DFT results

Lu2BiGaS6 [P21/m]
functional: r²SCAN+rVV10
Bader partial charge averaged over Lu sites: 1.99 e
Bader partial charge averaged over Bi sites: 1.37 e
Bader partial charge averaged over Ga sites: 1.32 e
Bader partial charge averaged over S sites: -1.11 e

CaMg₄Pd₁₅ [No. 123]
functional: r2SCAN
Bader partial charge averaged over Ca sites: 1.33 e
Bader partial charge averaged over Mg sites: 1.62 e
Bader partial charge averaged over Pd sites: -0.52 e